We ran r²SCAN with independent particles and HSE06's gap, at long wavelengths on MgCd2S3 [#36] (gap: HSE06, wavelength: 450, thickness: 500) and found that its independent-particle refractive index in the long-wavelength limit is 2.17 and its static birefringence Δn (IPA) is 0.007.

When Cu2HgSiTe4 (110) [I-42m] deposited on Sr2GeSe4 (100) [Ama2] is calculated with r²SCAN+rVV10 with HSE06 band edges, the band offset VBM(film) − VBM(substrate) is 0.777 eV and the band offset CBM(film) − CBM(substrate) is -1.16 eV.

When CaTi(BO3)2 [R-3] (temperature: 300) is calculated with Boltzmann equation in r²SCAN, the average lattice thermal conductivity at 300 K from the Boltzmann transport equation with r2SCAN is 8.89 W/(m K), the lattice thermal conductivity along the least conductive direction at 300 K (r2SCAN) is 6.38 W/(m K), the max-to-min anisotropy ratio of the phonon thermal conductivity at 300 K from r²SCAN BTE calculations is 1.59, the average frequency-normalised phonon linewidth at 300 K (Boltzmann transport, r2SCAN) is 1.52 % and the relative coherence contribution to the lattice thermal conductivity at 300 K (BTE, r2SCAN) is 4.32 %.

When KTa36W4Te10 [I4/m] (no spin) is calculated with DFT-r2SCAN, the formation energy per atom is -0.17 eV per atom.

We ran DFT-r2SCAN on NaTi9Ta4NS25 [#143] and found that its mean atomic volume is 22.2 Å^3/atom.

We ran DFT-r2SCAN on ZrCoRuIn [F-43m] and found that its formation energy per atom is -0.35 eV per atom.

We ran DFT-r2SCAN on Ag6In5Ga [#71] and found that its real part of the dielectric function at 633 nm is -20 and its optical dielectric constant (imaginary part, 633 nm) is 14.

We ran DFT-r2SCAN on SmCoH6 [#166] and found that its formation energy per atom is -0.42 eV per atom.